| crystal | space group | case | theory | remark | result |
|---|---|---|---|---|---|
| Y2S3 | Pnma | P on S's site, site 4c at 0.12 0.25 0.94, in the growth that favours it most | r²SCAN with HSE06 band edges | further charges may be stable | defect formation energy of the +3 charge state for EF at the valence band edge -1.00 eV; defect formation energy of the +2 charge state for EF at the valence band edge -0.20 eV; defect formation energy of the +1 charge state for EF at the valence band edge 0.01 eV; defect formation energy of the -1 charge state for EF at the valence band edge 2.39 eV |
| amorphous SiC1.515N0.515 (ρ = 2.460 g/cm³) | - | - | r²SCAN+rVV10 | a learned potential made the glass; this method failed its lab check; its conductivities tend to be low | Allen-Feldman thermal conductivity at 100 K 0.455 W m⁻¹ K⁻¹; Allen-Feldman thermal conductivity at 150 K 0.726 W m⁻¹ K⁻¹; Allen-Feldman thermal conductivity at 200 K 0.924 W m⁻¹ K⁻¹; Allen-Feldman thermal conductivity at 250 K 1.06 W m⁻¹ K⁻¹; Allen-Feldman thermal conductivity at 400 K 1.28 W m⁻¹ K⁻¹; Allen-Feldman thermal conductivity at 500 K 1.35 W m⁻¹ K⁻¹ |
| HgMg2Se3 | Cmc2_1, no. 36 | - | G₀W₀@r²SCAN (with r²SCAN's spin-orbit coupling added) | - | calculated smallest direct gap from G0W0 with spin-orbit coupling 2.76 eV; calculated difference between the direct and fundamental band gaps (G0W0+SOC) 0.00 eV |
| NiSeO2 | C2 | - | r²SCAN+U+rVV10 | - | largest sphere-integrated spin magnetic moment 1.58 μ_B |
| copper (111) on a monoclinic zirconia (110) substrate | - | - | r²SCAN+rVV10 | this method failed a lab check: work of separation | interfacial work of separation 1.09 J/m^2 |
| InScY2S6 | R3, no. 146 | V_Y, site 3a at 0 0 0.5, in the growth that favours it most | r²SCAN with HSE06 band edges | further charges may be stable | defect formation energy of the +3 charge state for EF at the valence band edge 0.22 eV; defect formation energy of the +2 charge state for EF at the valence band edge 0.92 eV; defect formation energy of the +1 charge state for EF at the valence band edge 1.52 eV; defect formation energy of the 0 charge state for EF at the valence band edge 3.48 eV; defect formation energy of the -1 charge state for EF at the valence band edge 4.29 eV; defect formation energy of the -3 charge state for EF at the valence band edge 6.52 eV |
| BiErSr2O6 | P2_1/c, no. 14 | - | hybrid DFT (HSE06) | 4f levels left out | calculated electronic band gap 3.79 eV |
| PdK2Te3O12 | R-3m, no. 166 | - | hybrid DFT (HSE06) | - | calculated minimum direct band gap 3.07 eV; calculated electronic band gap Eg with SOC included 3.00 eV; calculated direct gap Eg,dir with spin-orbit coupling included 3.07 eV |
| NbPdTe5 in bilayer form | - | - | r²SCAN+rVV10 | this method failed a lab check: work of separation | work of adhesion 0.328 J/m^2 |
| NaHgNpBr6 | P312 | - | r²SCAN+U | - | principal component of the electric field gradient at the sodium site 0.062 ×10²¹ V/m²; quadrupole asymmetry parameter for sodium 0.36; modulus of the sodium nuclear quadrupole coupling e²Qq/h 0.156 MHz; Na NQR frequency ν_NQR (highest line) 0.080 MHz; principal component of the electric field gradient at the bromine site 22.9 ×10²¹ V/m²; quadrupole asymmetry parameter for bromine 0.52 |
| MgAg2GeTe4 | I-4, no. 82 | - | DFT (PBEsol) | without LO-TO splitting | highest phonon wavenumber at q = 0 (without LO–TO splitting) 247 cm^-1 |
| Ti3Ni34O40 | I4/mmm, no. 139 | - | r²SCAN+U | without scattering by spins | κl,avg (300 K, isotopically pure, BTE, r²SCAN+U) 15.70 W m⁻¹ K⁻¹ |